Calculated properties

When Br8 Mn2 Na1 Rb3 (space group P-3m1, No. 164) is calculated with r2SCAN with spin–orbit coupling, the magnetic anisotropy constant is -0.12 MJ/m³ and the magnetic anisotropy energy is -0.19 meV per magnetic atom.
When W2Rh9Cu (space group P4/mmm) is calculated with r2SCAN meta-GGA, the nearest neighbours (W–Rh) is 2.61 Å, the nearest neighbours (Rh–Rh) is 2.68 Å and the nearest neighbours (Rh–Cu) is 2.70 Å.
When O6 Sn1 Sr2 Ti1 (space group I4/m, No. 87) is calculated with PET-OMat-S (machine-learned potential) (remark: doubtful: the cell and its end members may not have kept one structure), the energy of mixing from SrTiO3 and SrSnO3 in the I4/mcm structure is 3.079 meV/atom.
We ran HSE06 hybrid DFT on Ca on Ga's site next to a vacancy of Ga in wurtzite GaN (space group P63mc) (remark: Ca_Ga–v_Ga(+2) can rearrange into a lower defect; the host may rearrange around Ca_Ga–v_Ga(+2); Ca_Ga–v_Ga can rearrange into a lower defect) and found that its net spin moment (charge +2) is 2 μB.
When MnH2C6O4S (space group C2/c) is calculated with r2SCAN+rVV10, the mean Bader charge (Mn) is 1.62 e, the mean Bader charge (H) is 0.13 e, the mean Bader charge (C) is 0.51 e, the mean Bader charge (O) is -1.29 e and the mean Bader charge (S) is 0.27 e.
We ran r2SCAN meta-GGA on Cu1 N1 Zr3 (space group Cmcm, No. 63) and found that its bulk modulus is 153 GPa.
We ran r2SCAN+rVV10 with HSE06 band edges on a Se-on-Te substitution in Bi1 Si1 Te3 (space group R-3, No. 148) (in the growth that favours it most) and found that its formation energy with Fermi level in mid gap is 0.08 eV.
When Al1 Bi1 Pd2 Zr2 (space group I-42d, No. 122) is calculated with HSE06 with spin–orbit coupling, the undoped Seebeck coefficient with scattering by density of states (600 K) is -543 μV/K and the undoped Seebeck coefficient with scattering by density of states (900 K) is -381 μV/K.